Calculated properties

Calculations on TiSiP (P4/nmm) (+0.5% uniaxial strain along [110]) with PET-MAD-S 1.6 (machine-learned potential) yield an atomic volume of 14.7 Å^3/atom.
With r2SCAN, we obtain for ScTa2C3 (#71) an atomic volume of 11.4 Å^3/atom.
Calculations on UGe3S6 (#11) with r²SCAN+rVV10 yield an atomic volume of 23.1 Å^3/atom.
Calculations on Ba4Fe3Ti(SO4)8 (#2) with r²SCAN+U yield an atomic volume of 13.8 Å^3/atom.